{"compound": "hafnium vanadium oxide HfV2O4", "space_group": "I41/amd", "method": "LDA", "magnetic moment per formula unit [μB]": 0.00}
{"compound": "tin chromium molybdenum selenide SnCrMoSe6", "space_group": "P3m1", "method": "rev-vdW-DF2", "remark": "another spin order may be lower", "magnetic moment per formula unit [μB]": 2.21}
{"compound": "cesium vanadium fluoride Cs2VF6", "space_group": "Cmcm", "method": "r2SCAN+U", "remark": "the magnetic order is undecided", "magnetic moment per formula unit [μB]": 1.00}
{"compound": "Be3(BO3)(CO3)(OH)", "space_group": "P21", "method": "HSE", "magnetic moment per formula unit [μB]": 0.00}
{"compound": "rubidium erbium sulfide RbErS2", "space_group": "R-3m", "method": "SOGGA", "remark": "other calculations of this phase find no net moment", "magnetic moment per formula unit [μB]": 3.0}
{"compound": "calcium cadmium arsenide Ca2CdAs2", "space_group": "Cmc21", "method": "GGA-PBE", "magnetic moment per formula unit [μB]": 0.00}
{"compound": "FePt2Mn intermetallic", "space_group": "C2/m", "method": "r²SCAN", "remark": "another spin order may be lower", "magnetic moment per formula unit [μB]": 8.21}
{"compound": "Pd5BiSe", "space_group": "P4/mmm", "method": "r²SCAN", "magnetic moment per formula unit [μB]": 0.00}
{"compound": "Ni2 Sb1 Te1", "space_group": "P-6m2", "method": "LDA", "magnetic moment per formula unit [μB]": 0.00}
{"compound": "neodymium cuprate (Nd2CuO4)", "space_group": "Fmmm", "method": "r²SCAN", "magnetic moment per formula unit [μB]": 0.00}
{"compound": "B2 Ba3 O12 Ti3", "space_group": "P31m", "method": "r²SCAN", "magnetic moment per formula unit [μB]": 0.00}
{"compound": "tantalum niobium nitride TaNb3N4", "space_group": "P-6", "method": "r²SCAN", "magnetic moment per formula unit [μB]": 0.00}
{"compound": "cesium sodium manganese fluoride Cs2NaMnF6", "space_group": "I4/mmm", "method": "r2SCAN+U", "remark": "the magnetic order is undecided", "magnetic moment per formula unit [μB]": 4.0}
{"compound": "silver copper fluoride Ag2Cu3F8", "space_group": "P-1", "method": "r2SCAN+U", "magnetic moment per formula unit [μB]": 3.00}
{"compound": "Pt3S2", "space_group": "P-3m1", "method": "r2SCAN+rVV10", "magnetic moment per formula unit [μB]": 0.00}
{"compound": "indium gallium nitride InGaN2", "space_group": "C222", "method": "r²SCAN", "magnetic moment per formula unit [μB]": 0.00}
{"compound": "Fe6Co6NiPd intermetallic", "space_group": "Amm2", "method": "r²SCAN", "remark": "another spin order may be lower", "magnetic moment per formula unit [μB]": 28.92}
{"compound": "CoGe(BO3)2", "space_group": "R-3", "method": "r2SCAN+U", "magnetic moment per formula unit [μB]": 3.0}
{"compound": "CaPb5 intermetallic", "space_group": "Cmmm", "method": "r²SCAN", "magnetic moment per formula unit [μB]": 0.00}
{"compound": "As2 O5 V1", "space_group": "Cmc21", "method": "r2SCAN+U", "magnetic moment per formula unit [μB]": 0.00}
{"compound": "lanthanum niobium selenide LaNbSe4", "space_group": "P-1", "method": "r2SCAN+rVV10", "magnetic moment per formula unit [μB]": 0.00}
{"compound": "rock-salt LuBi", "space_group": "Fm-3m", "method": "r²SCAN", "magnetic moment per formula unit [μB]": 0.00}
{"compound": "Sc3Ir2Cu intermetallic", "space_group": "Cmmm", "method": "r²SCAN", "magnetic moment per formula unit [μB]": 0.00}
{"compound": "RbBe3H7", "space_group": "P3m1", "method": "r2SCAN+rVV10", "magnetic moment per formula unit [μB]": 0.00}